{"formula": "TiTaMn", "sg": "Imma, orthorhombic", "xc": "r2SCAN", "imaginary part of the interband dielectric function at 3 eV": 20, "imaginary part of the interband dielectric function at 5 eV": 12}
{"formula": "BaCu3", "sg": "P6_3/mmc, hexagonal", "xc": "r2SCAN", "imaginary part of the interband dielectric function at 0.5 eV": 90, "imaginary part of the interband dielectric function at 0.75 eV": 58, "imaginary part of the interband dielectric function at 1 eV": 28, "imaginary part of the interband dielectric function at 1.25 eV": 19, "imaginary part of the interband dielectric function at 1.5 eV": 15, "imaginary part of the interband dielectric function at 2 eV": 7.9}
{"formula": "BaIr2Zn", "sg": "R3m, rhombohedral", "xc": "r2SCAN", "imaginary part of the interband dielectric function at 3 eV": 9.8, "imaginary part of the interband dielectric function at 5 eV": 7.2}
{"formula": "Nb4ZnGa", "sg": "P4/mcc, tetragonal", "xc": "r2SCAN", "imaginary part of the interband dielectric function at 0.5 eV": 65, "imaginary part of the interband dielectric function at 0.75 eV": 41, "imaginary part of the interband dielectric function at 1 eV": 39, "imaginary part of the interband dielectric function at 1.25 eV": 37, "imaginary part of the interband dielectric function at 1.5 eV": 31, "imaginary part of the interband dielectric function at 2 eV": 26}
{"formula": "Ca2SnN", "sg": "Cmcm, orthorhombic", "xc": "r2SCAN", "imaginary part of the interband dielectric function at 0.5 eV": 0.74, "imaginary part of the interband dielectric function at 0.75 eV": 1.6, "imaginary part of the interband dielectric function at 1 eV": 3.3, "imaginary part of the interband dielectric function at 1.25 eV": 5.5, "imaginary part of the interband dielectric function at 1.5 eV": 8.0, "imaginary part of the interband dielectric function at 2 eV": 8.6}
{"formula": "TiTaPt2", "sg": "P4/mmm, tetragonal", "xc": "r2SCAN", "imaginary part of the interband dielectric function at 3 eV": 14, "imaginary part of the interband dielectric function at 5 eV": 12}
{"formula": "LuNi2Si2", "sg": "I4/mmm, tetragonal", "xc": "r2SCAN", "imaginary part of the interband dielectric function at 0.5 eV": 50, "imaginary part of the interband dielectric function at 0.75 eV": 44, "imaginary part of the interband dielectric function at 1 eV": 27, "imaginary part of the interband dielectric function at 1.25 eV": 17, "imaginary part of the interband dielectric function at 1.5 eV": 14, "imaginary part of the interband dielectric function at 2 eV": 9.7}
{"formula": "LaCuGaGe2", "sg": "I-4m2, tetragonal", "xc": "r2SCAN", "imaginary part of the interband dielectric function at 0.5 eV": 48, "imaginary part of the interband dielectric function at 0.75 eV": 36, "imaginary part of the interband dielectric function at 1 eV": 28, "imaginary part of the interband dielectric function at 1.25 eV": 25, "imaginary part of the interband dielectric function at 1.5 eV": 23, "imaginary part of the interband dielectric function at 2 eV": 23}
{"formula": "Ti2Si2AsSe", "sg": "P4mm, tetragonal", "xc": "r2SCAN", "imaginary part of the interband dielectric function at 0.5 eV": 36, "imaginary part of the interband dielectric function at 0.75 eV": 25, "imaginary part of the interband dielectric function at 1 eV": 18, "imaginary part of the interband dielectric function at 1.25 eV": 17, "imaginary part of the interband dielectric function at 1.5 eV": 16, "imaginary part of the interband dielectric function at 2 eV": 20}
{"formula": "SrPt4B4", "sg": "I4/m, tetragonal", "xc": "r2SCAN", "imaginary part of the interband dielectric function at 0.5 eV": 41, "imaginary part of the interband dielectric function at 0.75 eV": 43, "imaginary part of the interband dielectric function at 1 eV": 32, "imaginary part of the interband dielectric function at 1.25 eV": 29, "imaginary part of the interband dielectric function at 1.5 eV": 24, "imaginary part of the interband dielectric function at 2 eV": 20}
{"formula": "full-Heusler Pd2MnSn", "xc": "r2SCAN", "imaginary part of the interband dielectric function at 0.5 eV": 17, "imaginary part of the interband dielectric function at 0.75 eV": 12, "imaginary part of the interband dielectric function at 1 eV": 8.9, "imaginary part of the interband dielectric function at 1.25 eV": 5.4, "imaginary part of the interband dielectric function at 1.5 eV": 9.4, "imaginary part of the interband dielectric function at 2 eV": 6.9}
{"formula": "Mg3Pt4Ga", "sg": "I4/mmm", "xc": "r2SCAN", "imaginary part of the interband dielectric function at 3 eV": 13, "imaginary part of the interband dielectric function at 5 eV": 6.1}
{"formula": "Au6Ga2Al", "sg": "C2/m, monoclinic", "xc": "r2SCAN", "imaginary part of the interband dielectric function at 0.5 eV": 64, "imaginary part of the interband dielectric function at 0.75 eV": 62, "imaginary part of the interband dielectric function at 1 eV": 52, "imaginary part of the interband dielectric function at 1.25 eV": 42, "imaginary part of the interband dielectric function at 1.5 eV": 32, "imaginary part of the interband dielectric function at 2 eV": 17}
{"formula": "YPt2In", "sg": "P6_3/mmc, hexagonal", "xc": "r2SCAN", "imaginary part of the interband dielectric function at 0.5 eV": 91, "imaginary part of the interband dielectric function at 0.75 eV": 47, "imaginary part of the interband dielectric function at 1 eV": 27, "imaginary part of the interband dielectric function at 1.25 eV": 21, "imaginary part of the interband dielectric function at 1.5 eV": 17, "imaginary part of the interband dielectric function at 2 eV": 13}
{"formula": "ZrTaMnRu", "sg": "P4mm", "xc": "r2SCAN", "imaginary part of the interband dielectric function at 0.5 eV": 54, "imaginary part of the interband dielectric function at 0.75 eV": 23, "imaginary part of the interband dielectric function at 1 eV": 20, "imaginary part of the interband dielectric function at 1.25 eV": 20, "imaginary part of the interband dielectric function at 1.5 eV": 21, "imaginary part of the interband dielectric function at 2 eV": 27}
{"formula": "SrCaAg", "sg": "C2/m, monoclinic", "xc": "r2SCAN", "imaginary part of the interband dielectric function at 3 eV": 2.9, "imaginary part of the interband dielectric function at 5 eV": 3.1}
{"formula": "B2 YbIn", "xc": "r2SCAN", "imaginary part of the interband dielectric function at 3 eV": 11, "imaginary part of the interband dielectric function at 5 eV": 3.0}
{"formula": "La2Pd3Ga5", "sg": "Ibam, orthorhombic", "xc": "r2SCAN", "imaginary part of the interband dielectric function at 3 eV": 11, "imaginary part of the interband dielectric function at 5 eV": 7.5}
{"formula": "Fe3Co4Zn", "sg": "P4/mmm", "xc": "r2SCAN", "imaginary part of the interband dielectric function at 3 eV": 20, "imaginary part of the interband dielectric function at 5 eV": 4.8}
{"formula": "Nb2RhIr3", "sg": "Cmmm", "xc": "r2SCAN", "imaginary part of the interband dielectric function at 3 eV": 33, "imaginary part of the interband dielectric function at 5 eV": 14}
{"formula": "La3Ga2Ge2", "sg": "C2/m, monoclinic", "xc": "r2SCAN", "imaginary part of the interband dielectric function at 0.5 eV": 33, "imaginary part of the interband dielectric function at 0.75 eV": 30, "imaginary part of the interband dielectric function at 1 eV": 23, "imaginary part of the interband dielectric function at 1.25 eV": 17, "imaginary part of the interband dielectric function at 1.5 eV": 17, "imaginary part of the interband dielectric function at 2 eV": 18}
{"formula": "Ca2Ga3Al5", "sg": "P-4m2", "xc": "r2SCAN", "imaginary part of the interband dielectric function at 0.5 eV": 27, "imaginary part of the interband dielectric function at 0.75 eV": 16, "imaginary part of the interband dielectric function at 1 eV": 15, "imaginary part of the interband dielectric function at 1.25 eV": 24, "imaginary part of the interband dielectric function at 1.5 eV": 25, "imaginary part of the interband dielectric function at 2 eV": 34}
{"formula": "CaY2CuAu2In3", "sg": "Amm2, orthorhombic", "xc": "r2SCAN", "imaginary part of the interband dielectric function at 3 eV": 13, "imaginary part of the interband dielectric function at 5 eV": 5.2}
{"formula": "Ca5LaGa6", "sg": "Cmmm", "xc": "r2SCAN", "imaginary part of the interband dielectric function at 3 eV": 8.8, "imaginary part of the interband dielectric function at 5 eV": 4.3}